crystal	space group	system	functional	remark	result
HfZrVN<sub>3</sub>	P3m1	fixed HfZrTiN<sub>3</sub> cell	r²SCAN	-	density of states within about 0.2 eV of the Fermi level 0.512 states/eV per atom; Drude plasma energy (mean over directions) 5.485 eV; Drude plasma energy (in the basal plane) 5.569 eV; Drude plasma energy (along c) 5.313 eV; resistivity times mean free path, ρλ (mean over directions) 8.765 10⁻¹⁶ Ω m²; resistivity times mean free path, ρλ (in the basal plane) 7.824 10⁻¹⁶ Ω m²
InB<sub>3</sub>N<sub>3</sub>Sb	Cm	-	GGA-PBEsol	-	density of states within about 0.2 eV of the Fermi level 0.191 states/eV per atom
ScTaAg	P4/nmm	-	r²SCAN	-	density of states within about 0.2 eV of the Fermi level 0.680 states/eV per atom; Drude plasma energy (mean over directions) 3.552 eV; Drude plasma energy (in the basal plane) 3.562 eV; Drude plasma energy (along c) 3.532 eV; resistivity times mean free path, ρλ (mean over directions) 18.82 10⁻¹⁶ Ω m²; resistivity times mean free path, ρλ (in the basal plane) 17.82 10⁻¹⁶ Ω m²
TiNbCAs	P-6m2	-	r2SCAN-L	-	density of states within about 0.2 eV of the Fermi level 0.286 states/eV per atom
hexagonal InFeO<sub>3</sub>	P6<sub>3</sub>/mmc	pressure: 3 GPa	DFT-LDA	not the ground state	density of states within about 0.2 eV of the Fermi level 0.721 states/eV per atom; spin polarisation near the Fermi level -72.53 %; largest spin moment on one atom 2.385 μB
ordered Hf<sub>0.75</sub>Ti<sub>0.25</sub>N	P4/mmm	-	GGA-PBEsol	-	density of states within about 0.2 eV of the Fermi level 0.349 states/eV per atom
rock-salt niobium carbide	Fm-3m	(110) in-plane biaxial strain of -1.6%	HSE	-	density of states within about 0.2 eV of the Fermi level 0.286 states/eV per atom; mean Fermi velocity 10.24 10⁵ m/s
CoNi<sub>4</sub>Al<sub>5</sub>	P3m1	(0001) in-plane biaxial strain of -2.4%	GGA-PBEsol	-	density of states within about 0.2 eV of the Fermi level 0.710 states/eV per atom; spin polarisation near the Fermi level -21.47 %; largest spin moment on one atom 1.086 μB; energy relative to the unstrained cell 13.09 meV/atom; mean in-plane stress, positive in tension -7.076 GPa
NiCu<sub>6</sub>	C2/m	[010] axis strained uniaxially by +0.75%	GGA-PBEsol	-	density of states within about 0.2 eV of the Fermi level 0.433 states/eV per atom; energy relative to the unstrained cell 0.305 meV/atom; uniaxial stress, positive in tension 1.108 GPa
CoPtGe<sub>2</sub>Si<sub>2</sub>	R-3m	fixed CoNiGe<sub>2</sub>Si<sub>2</sub> cell	HSE	-	density of states within about 0.2 eV of the Fermi level 0.139 states/eV per atom
ordered Ga<sub>0.7</sub>Al<sub>0.3</sub>	C2/m	(110) facet, thickness t = 15.3 Å	r²SCAN	-	density of states within about 0.2 eV of the Fermi level 0.384 states/eV per atom
Mn<sub>2</sub>B<sub>2</sub>Ge	Cmmm	-	BLYP	-	density of states within about 0.2 eV of the Fermi level 0.622 states/eV per atom; spin polarisation near the Fermi level 33.95 %; largest spin moment on one atom 0.705 μB
PdO2F	C2221	-1.5% biaxial strain in the (010) plane	GGA-PBEsol	-	density of states within about 0.2 eV of the Fermi level 0.476 states/eV per atom; energy relative to the unstrained cell 2.405 meV/atom; mean in-plane stress, positive in tension -2.354 GPa
Cu<sub>3</sub>MoAs<sub>2</sub>	P-4m2	-	GGA-PBEsol	-	density of states within about 0.2 eV of the Fermi level 0.329 states/eV per atom; shear modulus (Hill average) 35.45 GPa; Young's modulus (Hill average) 98.34 GPa; elastic constant C11 181.3 GPa; elastic constant C12 113.9 GPa; elastic constant C13 115.8 GPa
VCuSn<sub>2</sub>	P4/mmm	-	GGA-PBEsol	not the ground state; doubtful	density of states within about 0.2 eV of the Fermi level 0.881 states/eV per atom; mean Fermi velocity 3.829 10⁵ m/s; shear modulus (Hill average) 23.42 GPa; Young's modulus (Hill average) 65.56 GPa; elastic constant C11 142.9 GPa; elastic constant C12 74.10 GPa
ZrNi<sub>2</sub>Al<sub>5</sub>	I4/mmm	-	GGA-PBEsol	-	density of states within about 0.2 eV of the Fermi level 0.307 states/eV per atom